DFT results

Q: What does r2SCAN give for ScRuSbO6 (space group P4_2nm, No. 102) (600 K)?
A: The frequency at 50% cumulative lattice thermal conductivity is 84 cm-1 and the frequency at 90% cumulative lattice thermal conductivity is 226 cm-1.

Task: estimate the r2SCAN+U result for Sr9Ni7O21 (strontium nickel oxide) (space group R-3c, No. 167) (300 K).
Answer: frequency at 50% cumulative lattice thermal conductivity 47 cm-1 and frequency at 90% cumulative lattice thermal conductivity 99 cm-1